With DFT (PBEsol), we obtain for PbZn5S4Se2 (P3m1, #156) a unit-cell volume (Z = 1) of 264.4 Å³.
With rev-vdW-DF2, we obtain for Ge3C5 (Cm, #8) a volume of the conventional unit cell (Z = 2) of 204.0 Å³ and a volume per atom of 12.75 Å³.
Calculations on L12 ScPt3 with r2SCAN meta-GGA yield a cell volume of 63.21 Å³, a number of formula units Z of 1 and a volume per atom of 15.80 Å³.
With r2SCAN meta-GGA, we obtain for Ta3Ru4Ga (Im-3m) a unit-cell volume of 242.7 Å³ and a number of formula units Z of 2.
Calculations on V9Nb2 (C2/m) with r2SCAN meta-GGA yield a cell volume (Z = 2) of 312.2 Å³ and a volume per atom of 14.19 Å³.
With DFT (PBEsol), we obtain for Hf8Al4CN3 (P-3m1, #164) a volume of the unit cell of 249.8 Å³ and a number of atoms in the cell of 16.
With PET-OMat-S (machine-learned potential), we obtain for Cr3Si (Pm-3n, #223) a volume of the unit cell of 91.96 Å³, a number of formula units Z of 2 and a volume per atom of 11.49 Å³.
Calculations on Y2Pt3ZnCd2 (Cm, #8) with DFT (PBEsol) yield a unit-cell volume of 313.2 Å³, a number of atoms in the cell of 16 and a volume per atom of 19.57 Å³.